Al4N2AsSb (space group Pmm2, no. 25) by HSE06 => volume of the unit cell 131.4 Å³, number of atoms in the cell 8
TaWC2 (space group Pmm2, no. 25) by revTPSS => volume of the unit cell 43.33 Å³, number of formula units Z 1
Ag (space group Im-3m, no. 229) by PBEsol => volume of the unit cell 33.52 Å³, number of atoms in the cell 2
Pt5Ni7 (space group Pmmm, no. 47) by PBEsol => volume of the unit cell 150.0 Å³, number of formula units Z 1
CaMg2Pd2 (space group I4/mmm) by r2SCAN => volume of the unit cell (10 atoms) 208.3 Å³
ordered W0.75Mo0.25O3 (space group P4/mmm, no. 123) by PBEsol => volume of the unit cell 220.1 Å³, number of atoms in the cell 16, volume per atom 13.76 Å³
Cs2LiFeCl6 (space group Fm-3m, no. 225) by HSE06 (remark: not the ground state) => volume of the unit cell (Z = 4) 1065 Å³, volume per atom 26.62 Å³
Fr2Pd3US6 (space group Fmmm, no. 69) by r²SCAN+rVV10 => volume of the unit cell 2573 Å³, number of formula units Z 8
La2CoSi (space group R3m, no. 160) by SevenNet-l3i5 (machine-learned potential) (remark: doubtful: it relaxed to a cell whose proportions differ from the given one's by over 8%) => volume of the unit cell (hexagonal axes, Z = 3) 311.7 Å³
PdIn2 (space group I4/mcm, no. 140) by PET-MAD-S 1.6 (machine-learned potential) => volume of the unit cell (Z = 4) 244.8 Å³
CuInSn (space group P4/nmm) by PET-OMat-S (machine-learned potential) => volume of the unit cell 133.1 Å³, number of atoms in the cell 6
Cs2NiSe16 (space group P-4b2, no. 117) by r²SCAN+rVV10 => volume of the unit cell (38 atoms) 1105 Å³